Computed values

When Fe3Ir13 (Amm2) is calculated with r2SCAN, the unit-cell volume (32 atoms) is 444.8 Å³.
We ran r2SCAN on K2CdZnF6 (P4/mmm) and found that its unit-cell volume is 150.1 Å³ and its number of formula units Z is 1.
When HfZrN2 (P-6m2) is calculated with PBEsol, the unit-cell volume (4 atoms) is 46.27 Å³.
When GaAl3N4 (P3m1) is calculated with MACE-MPA-0 (machine-learned potential), the unit-cell volume (8 atoms) is 87.49 Å³.
When In4GaScN6 (Cm) is calculated with PET-MAD-S 1.6 (machine-learned potential), the unit-cell volume (24 atoms) is 351.4 Å³.
When C15 ZrCo2 is calculated with PBE0, the unit-cell volume is 366.5 Å³ and the number of formula units Z is 8.
We ran r2SCAN on W24Mo3TcGeAs (P4mm) and found that its unit-cell volume (Z = 1) is 473.7 Å³ and its volume per atom is 15.79 Å³.
When SnGeBi4Te8 (C2/m) is calculated with rev-vdW-DF2, the unit-cell volume is 932.9 Å³ and the number of formula units Z is 2.